Calculated properties

DFT-HSE06 predicts that CoSi2 (#140) has a cell volume of 140.2 Å³ and a number of formula units Z of 4.

rigid-ion Morse (force field) gives CaO (#194) a conventional cell volume (Z = 2) of 54.98 Å³ and a volume per atom of 13.75 Å³.

r2SCAN+rVV10 predicts that Al2Ca3O6 (#148) has a conventional cell volume (hexagonal axes) of 2675 Å³ and a number of atoms in the cell of 198.

optB88-vdW predicts that BiRuNb (#216) has a unit-cell volume (12 atoms) of 254.2 Å³ and a volume per atom of 21.18 Å³.

DFT-r2SCAN predicts that Heusler InNi2Sc has a cell volume V (16 atoms) of 240.8 Å³ and a volume per atom of 15.05 Å³.

DFT-r2SCAN predicts that Pd9Y2Sb3 (#15) has a volume of the conventional unit cell of 1020 Å³ and a number of formula units Z of 4.

DFT (LDA) gives InNi2Ti2P (#160) a cell volume (hexagonal axes, 18 atoms) of 264.2 Å³ and a volume per atom of 14.68 Å³.

DFT-PBE gives NiCoSi (#216) a conventional cell volume of 154.3 Å³ and a number of atoms in the cell of 12.

DFT-r2SCAN predicts that Zn7Cd8TcSi16P32 (#5) has a volume of the unit cell of 2565 Å³ and a number of atoms in the cell of 128.

rev-vdW-DF2 predicts that B2CSe (#156) has a volume of the conventional unit cell of 43.81 Å³ and a number of atoms in the cell of 4.

DFT-PBEsol gives TaCuAl (Cmmm) a unit cell volume of 175.7 Å³, a number of atoms in the cell of 12 and a volume per atom of 14.64 Å³.

DFT (LDA) gives purple plague (Al2Au) (#225) a unit cell volume of 212.5 Å³ and a number of formula units Z of 4.

SevenNet-0 (machine-learned potential) gives MoSi (#198) a cell volume V of 117.0 Å³ and a number of formula units Z of 4.

SevenNet-l3i5 (machine-learned potential) gives Ni2OsSi (#225) a cell volume (Z = 4) of 194.9 Å³ and a volume per atom of 12.18 Å³.

DFT-PBE gives Au3KS2 (#12) a unit cell volume (Z = 4) of 673.8 Å³.

DFT (LDA) gives thortveitite-type Y2Si2O7 a cell volume of 278.7 Å³ and a number of atoms in the cell of 22.

r2SCAN+rVV10 predicts that GaCdAsO (#146) has a unit cell volume (hexagonal axes, 72 atoms) of 1364 Å³.

PET-OMat-S (machine-learned potential) predicts that CdPbTe2 (#166) has a volume of the conventional unit cell (hexagonal axes) of 384.3 Å³ and a number of formula units Z of 3.

optPBE-vdW predicts that MgSbAs (#33) has a unit-cell volume (Z = 4) of 384.2 Å³.

MACE-MPA-0 (machine-learned potential) predicts that NbDyO4 (#141) has a unit cell volume (Z = 4) of 362.6 Å³.

DFT-HSE06 predicts that HgCs2GeSe4 (#82) has a unit cell volume of 563.1 Å³ and a number of formula units Z of 2.

HISS+SOC predicts that InTi2ZrC (#123) has a unit-cell volume (Z = 1) of 80.66 Å³.

DFT-r2SCAN predicts that Rb2Li2ZrTe4 (P42/mcm) has a unit cell volume of 658.6 Å³ and a number of formula units Z of 2.

DFT-PBEsol gives SnPt2Y (#194) a volume of the conventional unit cell of 157.8 Å³ and a number of atoms in the cell of 8.

DFT-r2SCAN predicts that Hf2Sc2C3Cl2 (#164) has a conventional cell volume of 140.9 Å³ and a number of formula units Z of 1.

r2SCAN+U gives Ga2VO4 (Imma) a volume of the unit cell (Z = 4) of 292.3 Å³ and a volume per atom of 10.44 Å³.

r2SCAN+U gives Sc2FeYO6 (#33) a conventional cell volume (40 atoms) of 498.8 Å³.

DFT-HSE06 predicts that Bi2Eu3 (#164) has a unit cell volume of 197.1 Å³, a number of atoms in the cell of 5 and a volume per atom of 39.42 Å³.

DFT-r2SCAN gives TiNi2B2 (I4/mmm) a cell volume V of 93.70 Å³ and a number of atoms in the cell of 10.

revPBE predicts that cubic In2ZnS4 has a conventional cell volume of 1264 Å³, a number of atoms in the cell of 56 and a volume per atom of 22.57 Å³.

DFT-r2SCAN gives MnK2H6 (#225) a conventional cell volume of 539.2 Å³ and a number of formula units Z of 4.

SevenNet-l3i5 (machine-learned potential) gives IrLa6O12 (#148) a unit-cell volume (hexagonal axes) of 924.3 Å³, a number of formula units Z of 3 and a volume per atom of 16.22 Å³.